crystal, symmetry, system, functional, mean in-plane tensile surface stress [N/m]
Ca2Ba13 (023), "P-1, triclinic", "top layer Ca2Ba13, then Ca2Ba13", DFT (r2SCAN), 0.0
NiHoGe2 (010), "Cmcm, orthorhombic", "top layer Ge, then Ho", DFT (r2SCAN), 1.0
Al3Dy2Si2 (001), "C2/m, monoclinic", "top layer half a layer of Al, then Al and Dy", DFT (r2SCAN), 0.3
HoHg3, P63/mmc, "(0001) surface, ending in HoHg3 over HoHg3", DFT (r2SCAN), 2.0
Na2N2H18B12 (0001), "P-3m1, trigonal", "top layer 3 H, then N and 3 H", r2SCAN+rVV10, -0.2
maslovite (PtBiTe), -, "(210) facet, top layer half a layer of Pt, then BiTe", r2SCAN+rVV10, 1.0
Zr4Co2In5, P2/m, "(100) surface, ending in half a plane of In over In and Zr", DFT (r2SCAN), 1.7
FeHfGe (10-10), "P-62m, hexagonal", "top layer Hf, then Ge", DFT (r2SCAN), 2.0
cubic barium metatitanate (100), "Pm-3m, cubic", "top layer half a layer of TiO2, then BaO", DFT (r2SCAN), 1.3
Y3Au2, P4/mbm, "(110) surface, ending in half a plane of Y over Y", DFT (r2SCAN), 1.0
BaPt2, Fd-3m, "(100) surface, ending in half a plane of Ba over 2 Pt", DFT (r2SCAN), 1.4
B2 RhHf (111), -, "top layer half a layer of Rh, then Hf", DFT (r2SCAN), 2.4
Sr5Nb5O17, Pnnm, "(100) surface, ending in O (out of 5 O) over 4 O (out of 5 O) and O", DFT (r2SCAN), 1.2
Ti3AuH3, Pm-3n, "(211) surface, ending in TiH over TiAuH", DFT (r2SCAN), 1.9
PdSrSi (110), "P2_13, cubic", "top layer Sr, then PdSrSi", DFT (r2SCAN), 0.5
ZnNi3La3 (001), "Cmcm, orthorhombic", "top layer half a layer of LaNi, then La", DFT (r2SCAN), 0.5
CrB-type niobium monoboride (001), -, "top layer NbB, then NbB", DFT (r2SCAN), 2.8
K4GeP4S12 (001), "C2/c, monoclinic", "top layer KS, then 2 S", r2SCAN+rVV10, 0.0
In4CuPt (001), "P4/mmm, tetragonal", "top layer half a layer of Cu, then 2 In", DFT (r2SCAN), -0.2
caesium tungstate (001), "Pnma, orthorhombic", "top layer Cs, then 2 O", DFT (r2SCAN), 0.1
Tl2Cd3Sb3 (20-1), "C2/m, monoclinic", "top layer Tl, then Cd", r2SCAN+rVV10, 0.7
MoWO4 (001), "P-1, triclinic", "top layer O, then O and Mo", DFT (r2SCAN), 0.3
AlZn3Au4La2 (001), "P-4m2, tetragonal", "top layer half a layer of Au, then Zn", DFT (r2SCAN), 1.0
NbFeP, Pnma, "(001) surface, ending in Fe over P", DFT (r2SCAN), 2.5